DFT results

r²SCAN + SOC run on orthorhombic PdP2O6 (space group No. 53), electrons (remark: The electrons are so heavy that they may hop rather than move in bands, which the calculation assumes) finished: peak τ-scaled power factor σS²/τ at 300 K = 9.6 ×10¹⁰ W/(m K² s), peak τ-scaled power factor σS²/τ at 600 K = 10 ×10¹⁰ W/(m K² s), peak τ-scaled power factor σS²/τ at 900 K = 8.8 ×10¹⁰ W/(m K² s)
HSE06 + SOC run on monoclinic HgAg2SiSe2S2 (space group No. 5), holes finished: peak τ-scaled power factor σS²/τ at 300 K = 9.4 ×10¹⁰ W/(m K² s), peak τ-scaled power factor σS²/τ at 600 K = 27 ×10¹⁰ W/(m K² s), peak τ-scaled power factor σS²/τ at 900 K = 42 ×10¹⁰ W/(m K² s)
HSE06 + SOC run on tetragonal RhSbO4 (space group No. 109), holes finished: peak τ-scaled power factor σS²/τ at 300 K = 17 ×10¹⁰ W/(m K² s), peak τ-scaled power factor σS²/τ at 600 K = 20 ×10¹⁰ W/(m K² s), peak τ-scaled power factor σS²/τ at 900 K = 21 ×10¹⁰ W/(m K² s)
HSE06 + SOC run on CaTa2O6 (space group Pnma), holes (remark: The holes are so heavy that they may hop rather than move in bands, which the calculation assumes) finished: peak τ-scaled power factor σS²/τ at 300 K = 9.2 ×10¹⁰ W/(m K² s), peak τ-scaled power factor σS²/τ at 600 K = 15 ×10¹⁰ W/(m K² s), peak τ-scaled power factor σS²/τ at 900 K = 18 ×10¹⁰ W/(m K² s)